Calculations on LaTaO4 in Cmc21 (+1.5% biaxial strain in the (100) plane) with PET-MAD-S 1.6 (machine-learned potential) yield a softest optical mode frequency at q = 0 (negative if unstable) of 60.11 cm-1. Calculations on Rb2PtSe2 in Immm (+1.2% biaxial strain in the (100) plane) with SOGGA yield an E_strain of 1.287 meV atom⁻¹ and a direction-averaged in-plane stress σip (positive for tension) of 0.633 GPa. Calculations on TaNbP2 in Pmm2 (+0.75% biaxial strain in the (010) plane) with DFT (r2SCAN) yield a softest optical mode frequency at q = 0 (negative if unstable) of 82.63 cm-1. With DFT (r2SCAN), we obtain for Al₉FeLa in P6₃/mmc (remark: metallic, and in good metals electrons carry most of the heat) a Pugh's ductility index (B/G) of 2.95, a compressional wave velocity of 5.88 km/s, a sound velocity vT (shear mode) of 2.84 km/s, a mean sound velocity vm of 3.20 km/s, a Debye temperature θD of 367 K and a κ_min of 0.96 W/(m·K). Calculations on Er₃SmS₆ in P2₁/m (temperature: 600 K) with DFT (r2SCAN) yield a lattice thermal conductivity (κl) along [100] of 1.3 W/(m·K), a phonon thermal conductivity along b of 2.2 W/(m·K) and a κ_lat (c axis) of 1.7 W/(m·K). With hybrid DFT (HSE06), we obtain for Br vacancy in C12H18Br4 in Cc (site 4a at 0.36 0.02 0.31) a (+/0) donor level above the valence band of 1.02 eV, a (+/0) donor level below the conduction band of 4.34 eV, a (0/-) acceptor level above the valence band of 2.47 eV and a (0/-) acceptor level below the conduction band of 2.89 eV. Calculations on Na₂HoWO₈P in Ibca with DFT (r2SCAN) (remark: 4f levels left out) yield a hull distance of 24 meV atom⁻¹, a density of 4.96 g/cc and an energy of formation including the spin-orbit interaction of -2.764 eV/atom. Calculations on a Ge_O center in moganite (SiO₂) in C2/c with the study of a defect (r2SCAN, along one configuration coordinate) yield a defect emission linewidth (FWHM) at T = 300 K of 0.80 eV and a Huang-Rhys factor of the defect of 23.6. Calculations on Bi₂InTi₈ in C2/m with DFT (r2SCAN) yield a maximum ρλ over the transport axes of 165 ×10⁻¹⁶ Ω m². Calculations on Au₃Ag₂ in C2/m with DFT (r2SCAN) yield a density of electronic states at εF of 0.24 per eV per atom. Calculations on RhFe₂Si in P4mm with DFT (r2SCAN) yield an imaginary part of the dielectric constant due to interband transitions at 3 eV of 16 and an imaginary part of the dielectric constant due to interband transitions at 5 eV of 7.7. With DFT (r2SCAN), we obtain for Ti₂HfSr₃O₉ in P3̄m1 an ωLO,max of 823 cm-1. With r2SCAN+rVV10, we obtain for SnGaBa₂As in P2₁/m (temperature: 300 K) a cutoff frequency for 50% of the phonon heat transport of 31 cm-1 and a cutoff frequency for 90% of the phonon heat transport of 74 cm-1. Calculations on TiHf₃C₄ in Pm3̄m with DFT (r2SCAN) yield a Hf–C nearest-neighbor distance of 2.29 Å and a Ti–C nearest-neighbor distance of 2.29 Å. With DFT (r2SCAN), we obtain for K3Na2ZnF9 in P-3m1 a Zn–F nearest-neighbor distance of 1.91 Å, a Na–F nearest-neighbor distance of 2.17 Å and a K–F nearest-neighbor distance of 2.87 Å. With hybrid DFT (HSE06), we obtain for AuSe₂Br₆ in P1̄ a theoretical energy band gap of 0.83 eV. Calculations on Zr₆C₅ in C2/m with DFT (r2SCAN) yield a bulk modulus B0 of 192 GPa. Calculations on Al₅PNAsSb₂ in Cm with SevenNet-0 (machine-learned potential) yield a polycrystalline shear modulus in the Voigt-Reuss-Hill approximation of 23.92 GPa, an isotropic Young's modulus in the Voigt–Reuss–Hill (VRH) scheme of 64.26 GPa, a Γ-point frequency of the computational cell's topmost phonon branch of 557.6 cm-1, a Poisson's ratio from the Hill-averaged bulk and shear moduli of 0.343, a longitudinal wave velocity of the polycrystalline aggregate of 5.118 km/s and a transverse elastic wave velocity in the polycrystal of 2.500 km/s. With r2SCANh, we obtain for V₂GaLaSr₂O₉ in C2 a formation energy from the elements of -3.04 eV/atom. Calculations on CdB₂PbO₆ in R3̄ (under biaxial strain of -1.2% in the (101̄0) plane) with DFT-PBEsol yield a V/N of 11.1 Å3/atom. With DFT (r2SCAN), we obtain for AuPdTi₆ in Pm3̄ a first-neighbor distance r(Ti–Ti) of 2.52 Å, a Ti–Au nearest-neighbor distance of 2.83 Å and a Ti–Pd nearest-neighbor distance of 2.84 Å. Calculations on the C2/c Ta₂O₅(110)/I4/m Ga₂Te₅(100) interface with r2SCAN+rVV10 with HSE06 band edges yield a band offset VBM(Ta₂O₅) − VBM(Ga₂Te₅) of -1.41 eV and a band offset CBM(Ta₂O₅) − CBM(Ga₂Te₅) of 1.78 eV. With r2SCAN with spin–orbit coupling, we obtain for BiSb₃Te₃S₃ in Cm (remark: The undoped crystal's own electrons and holes change the coefficient by 10 μV/K or more up to 10¹⁸ per cm³ at 300 K, up to 10¹⁹ at 600 K and up to 10¹⁹ at 900 K, and the second set's often at heavier doping and lower temperature too. Those values, of which some even have their sign reversed, hang on the gap, and on giving electrons and holes the same relaxation time. r2SCAN usually makes a gap too narrow. HSE06 gives these bands a gap of 0.27 eV) a Seebeck coefficient α at 300 K without doping of -28 μV K⁻¹, a Seebeck coefficient α at 600 K without doping of -23 μV K⁻¹ and a Seebeck coefficient α at 900 K without doping of -20 μV K⁻¹. With DFT (r2SCAN), we obtain for TiHfCSe in P6₃mc a spectral reflectance R(λ) at 450 nm of 30 %, a spectral reflectance R(λ) at 550 nm of 37 %, a spectral reflectance R(λ) at 633 nm of 47 % and a spectral reflectance R(λ) at 650 nm of 49 %.